Mg2Pd3Zn6 (#2)
functional: r²SCAN
DOS at the Fermi level: 0.23 per eV per atom

CuIrZn4 (#63)
functional: r²SCAN
DOS at the Fermi level: 0.22 per eV per atom

OSc2Sn (#62)
functional: r²SCAN
DOS at the Fermi level: 0.42 per eV per atom

CaEu2O6Sb (#14)
functional: r²SCAN
DOS at the Fermi level: 1.04 per eV per atom

Y2In3Si (Pmm2)
functional: r²SCAN
DOS at the Fermi level: 0.39 per eV per atom

CrMg2Rh3 (#65)
functional: r²SCAN
DOS at the Fermi level: 0.36 per eV per atom

La4IrSi3 (Pmm2)
functional: r²SCAN
DOS at the Fermi level: 0.70 per eV per atom

In3Nb12Sb (#47)
functional: r²SCAN
DOS at the Fermi level: 1.45 per eV per atom